{"compound": "Hf2ZrGeO8", "space_group": "No. 3", "method": "PET-OMat-S (machine-learned potential)", "unit cell volume [Å³]": 161.2, "number of atoms in the cell": 12}
{"compound": "ScCu2N2Cl", "space_group": "P-6m2", "method": "DFT (PBEsol)", "unit cell volume [Å³]": 75.35, "number of atoms in the cell": 6, "volume per atom [Å³]": 12.56}
{"compound": "BaSrZr2O6", "space_group": "No. 25", "method": "MACE-MPA-0 (machine-learned potential)", "volume of the conventional unit cell (10 atoms) [Å³]": 151.4}
{"compound": "Zr8N5", "space_group": "No. 115", "method": "DFT (r2SCAN)", "unit cell volume (Z = 1) [Å³]": 194.6, "volume per atom [Å³]": 14.97}